Simulation summary

Task: estimate the DFT-r2SCAN result for cubic Tm₄RhIn (#216).
Answer: slope of ω(P) for the highest-energy phonon 2.8 cm-1/GPa, mode Grüneisen parameter γ of the highest optical phonon 1.30, minimum Grüneisen coefficient of vibrational modes with wavenumbers of at least 50 cm-1 0.6 and K_0 71 GPa

Q: What does r²SCAN+rVV10 give for tetragonal CuGa₃As₂Te₂ (#115)?
A: The slope of ω(P) for the highest-energy phonon is 4.3 cm-1/GPa, the mode Grüneisen parameter γ of the highest optical phonon is 1.07, the minimum Grüneisen coefficient of vibrational modes with wavenumbers of at least 50 cm-1 is -1.1 and the K_0 is 66 GPa.

Q: What does DFT-r2SCAN give for tetragonal Ti₂Ga₃ (#83)?
A: The slope of ω(P) for the highest-energy phonon is 3.9 cm-1/GPa, the mode Grüneisen parameter γ of the highest optical phonon is 1.62, the minimum Grüneisen coefficient of vibrational modes with wavenumbers of at least 50 cm-1 is 1.2 and the K_0 is 119 GPa.

Q: What does r²SCAN+rVV10 give for Ag2ZnSiTe4 (I-4)?
A: The slope of ω(P) for the highest-energy phonon is 6.9 cm-1/GPa, the mode Grüneisen parameter γ of the highest optical phonon is 1.03, the minimum Grüneisen coefficient of vibrational modes with wavenumbers of at least 50 cm-1 is -0.2 and the K_0 is 50 GPa.

Q: What does DFT-r2SCAN give for orthorhombic ordered W₀.₅Mo₀.₅O₃ (#38)?
A: The slope of ω(P) for the highest-energy phonon is 6.2 cm-1/GPa, the mode Grüneisen parameter γ of the highest optical phonon is 0.77 and the K_0 is 122 GPa.

Q: What does DFT-r2SCAN give for triclinic BaAl₂(P₂O₇)₂ (#2)?
A: The slope of ω(P) for the highest-energy phonon is 3.0 cm-1/GPa, the mode Grüneisen parameter γ of the highest optical phonon is 0.16, the minimum Grüneisen coefficient of vibrational modes with wavenumbers of at least 50 cm-1 is 0.16 and the K_0 is 67 GPa.